Formula  Space group  Functional  Remark  net magnetisation per formula unit [μ_B]
NpOs2Si2  I4/mmm  r²SCAN-L  -  3.40
Zr2GeAsTe2  P-4m2  r²SCAN+rVV10  -  0.00
Cs4FeRuO6  P-1  r²SCAN+U  -  0.00
Co2PtCl6  P-3m1  r²SCAN+U  the magnetic order is undecided  4.00
LiCuVF6  P312  r2SCAN meta-GGA  doubtful; another spin order may be lower  1.00
PbZn2Re2TeO14  P-31c  r²SCAN+rVV10  -  0.00
Tl2ZrO3  P21/m  vdW-DF-cx  -  0.00
TlPuCl6  R-3  r²SCAN+rVV10  -  3.00
BaCaMgP2  P3m1  r2SCAN meta-GGA  -  0.00
TbSiBO5  P3_1  r2SCAN meta-GGA  4f moments left out  0.00
BiAuO2  Cmcm  r2SCAN meta-GGA  -  0.00
Ru2CoNi2Al3  R3m  r2SCAN meta-GGA  another spin order may be lower  2.97
RaLu2O4  Cmcm  PBE0  -  0.00
BiBrF2  P2_1/m  r²SCAN+rVV10  -  0.00
Ru3Ge2  P2_1/m  r2SCAN meta-GGA  -  0.00
Ba2Cu7(AsO4)6  P-1  r²SCAN+U  -  1.00
Pt14Te25  P3  optB86b-vdW  -  0.00
FeRu4In5  P4/mmm  GGA-PBEsol  another spin order may be lower  2.28
Na2BiSbO6  R3  HSE06 hybrid DFT  -  0.00
CrF2  Immm  r²SCAN+U  the magnetic order is undecided  0.00
MnGeP2  I-42d  r²SCAN+rVV10  -  0.00
MoPt  Pmma  r2SCAN meta-GGA  -  0.00
Cs2Pt2Bi2I  I4/mmm  r²SCAN+rVV10  -  0.00
Li2Hf4O9  C2/m  HSE06 hybrid DFT  -  0.00